Simulation summary

1. Ag₆CaF₈ (R-3, No. 148): r²SCAN+SOC (remark: The undoped crystal's own electrons and holes change the coefficient by 10 μV/K or more up to 10¹⁸ per cm³ at 600 K and up to 10¹⁹ at 900 K, and the second set's often at heavier doping and lower temperature too. Those values, of which some even have their sign reversed, hang on the gap, and on giving electrons and holes the same relaxation time. r2SCAN usually makes a gap too narrow. HSE06 gives these bands a gap of 2.36 eV; The holes are so heavy that they may hop rather than move in bands, which the calculation assumes) undoped Seebeck coefficient (600 K) -851 μV/K, undoped Seebeck coefficient (900 K) -576 μV/K
2. Co₃IrNa₄Te₈ (R-3m, No. 166): PBEsol+DMFT largest lasting moment of a d shell in the paramagnet 0.102 μB, largest instantaneous moment of a d shell 1.323 μB, mass enhancement of the quasiparticles 1.112